formula, space group, functional, result
MgPtAgIn, No. 216, r2SCAN, E_hull 36 meV/atom; cohesive energy 3.65 eV per atom; DOS(EF) 0.28 per eV per atom; Sommerfeld parameter γ from the bare DOS at EF 2.60 mJ/(mol K²); crystal density 10.48 g/cm^3; formation energy with SOC -0.466 eV per atom
SrAg2BiSb, P4/nmm, r²SCAN+rVV10, E_hull 55 meV/atom; cohesive energy 3.19 eV per atom; DOS(EF) 0.24 per eV per atom; Sommerfeld parameter γ from the bare DOS at EF 2.85 mJ/(mol K²); crystal density 7.87 g/cm^3; formation energy with SOC -0.455 eV per atom
Y4HfCo5, No. 123, r2SCAN, E_hull 30 meV/atom; cohesive energy 4.79 eV per atom; DOS(EF) 0.41 per eV per atom; Sommerfeld parameter γ from the bare DOS at EF 9.8 mJ/(mol K²); crystal density 7.41 g/cm^3; formation energy with SOC -0.149 eV per atom
Cs3Np3SnS8, R-3m, r²SCAN+rVV10, E_hull 52 meV/atom; cohesive energy 4.65 eV per atom; DOS(EF) 0.32 per eV per atom; Sommerfeld parameter γ from the bare DOS at EF 11.2 mJ/(mol K²); crystal density 5.27 g/cm^3; formation energy with SOC -1.611 eV per atom
Ca2PtAuAl4, No. 38, r2SCAN, E_hull 26 meV/atom; cohesive energy 4.23 eV per atom; DOS(EF) 0.38 per eV per atom; Sommerfeld parameter γ from the bare DOS at EF 7.04 mJ/(mol K²); crystal density 5.99 g/cm^3; formation energy with SOC -0.788 eV per atom
Ba3Sr2In3, Immm, r2SCAN, E_hull 78 meV/atom; cohesive energy 2.51 eV per atom; DOS(EF) 0.72 per eV per atom; Sommerfeld parameter γ from the bare DOS at EF 13.68 mJ/(mol K²); crystal density 4.50 g/cm^3
Sr2Ag3Ga4Al, No. 115, r2SCAN, E_hull 42 meV/atom; cohesive energy 3.06 eV per atom; DOS(EF) 0.41 per eV per atom; Sommerfeld parameter γ from the bare DOS at EF 9.7 mJ/(mol K²); crystal density 6.20 g/cm^3
La2AgSn2, No. 12, r2SCAN, E_hull 34 meV/atom; cohesive energy 4.22 eV per atom; DOS(EF) 0.36 per eV per atom; Sommerfeld parameter γ from the bare DOS at EF 4.25 mJ/(mol K²); crystal density 7.21 g/cm^3; formation energy with SOC -0.770 eV per atom